Calculations on Zn2(BO3)(OH)·H2O (P1) with r2SCAN+rVV10 yield a unit cell volume (Z = 1) of 122.4 Å³.
With r2SCAN, we obtain for La8NiSn2 intermetallic (C2/m) a unit cell volume (22 atoms) of 686.6 Å³.
Calculations on TmAgSe2 (P212121) with r2SCAN yield a unit cell volume of 386.1 Å³ and a number of formula units Z of 4.
With r2SCAN+rVV10, we obtain for NiAl5 intermetallic (P4/mmm) a unit cell volume (Z = 1) of 86.89 Å³.
Calculations on YSc3Hf intermetallic (P-1) with r2SCAN yield a unit cell volume (Z = 2) of 256.8 Å³.
Calculations on barium calcium selenide (Ba2CaSe3) (P-3m1) with PBEsol yield a cell volume V (Z = 1) of 190.4 Å³.
With r2SCAN, we obtain for B2 ScAg (Pm-3m) a unit cell volume (2 atoms) of 39.83 Å³ and a volume per atom of 19.91 Å³.
With PET-OMat-S (machine-learned potential), we obtain for ScPdCuNi3 (R3m) a unit cell volume (hexagonal axes, 18 atoms) of 236.0 Å³.
Calculations on Na3Ca3Sb2Bi (P-62m) with HSE06 yield a unit cell volume (9 atoms) of 265.5 Å³ and a volume per atom of 29.50 Å³.
Calculations on scandium gallium nitride (Sc3Ga2N5) (I4/mmm) with MACE-MPA-0 (machine-learned potential) yield a volume of the conventional unit cell of 218.5 Å³ and a number of atoms in the cell of 20.
With r2SCAN, we obtain for vanadium iron germanide (VFe6Ge) (P4/mmm) a unit cell volume (Z = 1) of 96.08 Å³.
With MACE-MPA-0+D3(BJ) (machine-learned potential), we obtain for SnSi7C8 (Cm) a cell volume V of 350.6 Å³, a number of formula units Z of 2 and a volume per atom of 10.96 Å³.
With LDA, we obtain for AgBiSTe (R3m) a cell volume (hexagonal axes) of 289.9 Å³ and a number of formula units Z of 3.
With PET-OMat-S (machine-learned potential), we obtain for HfZrO4 (I41/a) a unit cell volume (24 atoms) of 273.6 Å³.
With HSE06, we obtain for Cs3ClBr2 (P-3m1) a unit cell volume of 285.4 Å³, a number of formula units Z of 1 and a volume per atom of 47.57 Å³.
Calculations on Zn4Mg2S3Se3 (P3m1) with PET-MAD-S 1.6 (machine-learned potential) yield a conventional cell volume (12 atoms) of 266.3 Å³ and a volume per atom of 22.19 Å³.